First-principles data

formula; space group; system; theory; binding energy of a single interstitial N atom [eV]; change in cell volume induced by one extra nitrogen atom [Å³]; M_tot(host cell + one N atom) − M_tot(host cell) [μB]
Ni5Mn; Cmmm; interstitial N atom (N_i); r²SCAN; -0.73; 8.7; -0.89